We ran DFT-r2SCAN on the Au(Nb) solid solution and found that its rate of change of γ_SF with solute content is 0.891 mJ/m² per at.%, its SF energy of the undoped metal is 32.428 mJ/m² and its volume change per dissolved impurity atom is 0.650 Å³. We ran DFT-r2SCAN on Zn in Ru and found that its rate of change of γ_SF with solute content is -38.236 mJ/m² per at.%, its SF energy of the undoped metal is 702.062 mJ/m² and its volume change per dissolved impurity atom is 0.330 Å³.